First-principles data

fcc Ca in Fm-3m, +1% biaxial strain in the (111) plane | r2SCAN (remark: doubtful) | c-axis electron-phonon resistivity at 300 K: 5.538 μΩ·cm | electron-phonon coupling parameter: 0.126 [observed: unstrained Ca (Fm-3m): resistivity = 3.5 μΩ cm (293 K)]
hexagonal close-packed Zn | PBEsol | c-axis electron-phonon resistivity at 300 K: 8.756 μΩ·cm | electron-phonon coupling parameter: 0.552 | mean free path l_e of conduction electrons at 300 K: 13.29 nm [observed: resistivity = 6.16 μΩ cm (hcp, single crystal, along c, 293 K), electron–phonon coupling constant = 0.38 (by McMillan's formula, from Tc and Debye temperature, mu* = 0.1)]